Q: What does DFT-r2SCAN give for Ge3SiO8 (P3221) (at 600 K)?
A: The median speed (heat carriers along the best direction) is 2.4 km/s and the median lifetime (heat carriers along the best direction) is 6.9 ps.

Task: estimate the DFT-r2SCAN result for CsZn2(BO3)Cl2 (#155) (absolute temperature 300 K).
Answer: median speed (heat carriers) 1.6 km/s